Cu<sub>2</sub>O (space group Imma, No. 74) / SevenNet-l3i5 (machine-learned potential) / conventional cell volume (Z = 4): 153.2 Å³
KBi3O4Cl2 (space group Cmcm) / DFT-r2SCAN / unit cell volume: 788.8 Å³ / number of formula units Z: 4
KCoAs3O9 (space group Cc) / PBE+U / unit-cell volume (56 atoms): 886.5 Å³
Sr<sub>3</sub>ZrHf<sub>2</sub>O<sub>9</sub> (space group P4/mmm, No. 123) / DFT-PBEsol / volume of the unit cell: 208.9 Å³ / number of atoms in the cell: 15 / volume per atom: 13.92 Å³
ordered Cs<sub>1.5</sub>K<sub>0.5</sub>AgSb (space group Pm, No. 6) / DFT-HSE06 / unit cell volume (8 atoms): 330.1 Å³
BaCdAg<sub>2</sub>Zn (space group F222, No. 22) / DFT-PBEsol (remark: doubtful: it relaxed to a cell whose proportions differ from the given one's by over 8%) / unit cell volume: 481.6 Å³ / number of atoms in the cell: 20 / volume per atom: 24.08 Å³
NiWMoAl (space group F-43m, No. 216) / DFT-r2SCAN / volume of the unit cell (Z = 4): 228.3 Å³
EuTiO3 (space group Pm-3m) / SevenNet-0 (machine-learned potential) / unit cell volume (Z = 1): 60.96 Å³